Computed values

Ba7As4O (C2/m) was studied in r2SCAN+rVV10, where its cell volume (Z = 2) equals 866.2 Å³.

Within GGA-PBEsol, Pb3ZrHf2O9 (Cm) is found to have a unit cell volume of 430.0 Å³, a number of atoms in the cell of 30 and a volume per atom of 14.33 Å³.

Within HSEsol, LaGa (Pm-3m) is found to have a unit-cell volume (Z = 1) of 52.06 Å³.

Cd6SSe2Te3 (Cm) was studied in GGA-PBE, where its unit cell volume equals 774.1 Å³, its number of atoms in the cell equals 24 and its volume per atom equals 32.25 Å³.

Ag2PdSn (Pm) was studied in GGA-PBE, where its volume of the conventional unit cell equals 146.3 Å³ and its number of formula units Z equals 2.

ThCr2Si2-type SrCo2Si2 was studied in r2SCAN+rVV10, where its volume of the conventional unit cell (Z = 2) equals 162.8 Å³.

Within HSE, CdAl4As4Te (R3m) is found to have a conventional cell volume (hexagonal axes, Z = 3) of 747.3 Å³.

Within r²SCAN, HfZr2VN4 (I4/mmm) (remark: not the ground state) is found to have a cell volume V of 182.7 Å³ and a number of formula units Z of 2.